{"formula": "TiZrSr₂O₆", "sg": "C2/m", "case": "+0.8% biaxial strain in the (001) plane", "xc": "DFT-r2SCAN", "lowest zone-centre optic mode frequency (negative when imaginary) [cm⁻¹]": 46.52, "average electronic part of the relative permittivity": 4.843, "orientationally averaged refractive index in the long-wavelength limit": 2.201}
{"formula": "Mg₃S₂Se", "sg": "Immm", "xc": "DFT-r2SCAN", "lowest zone-centre optic mode frequency (negative when imaginary) [cm⁻¹]": 125.9, "direction-averaged lattice contribution to the thermal conductivity at room temperature [W m⁻¹ K⁻¹]": 6.458, "isotropic average of the lattice thermal conductivity tensor at room temperature in the absence of isotopic disorder [W m⁻¹ K⁻¹]": 6.605}
{"formula": "GeSb₂Se₄", "sg": "R3̄m", "case": "-2.25% uniaxial strain along [0001], other dimensions held", "xc": "r2SCAN+rVV10", "lowest zone-centre optic mode frequency (negative when imaginary) [cm⁻¹]": 17.10}
{"formula": "Cd₂MgSeSTe", "sg": "Cm", "case": "+3% biaxial strain in the (001) plane, other dimensions held", "xc": "PET-OMat-S+D3(BJ) (machine-learned potential)", "lowest zone-centre optic mode frequency (negative when imaginary) [cm⁻¹]": 45.61}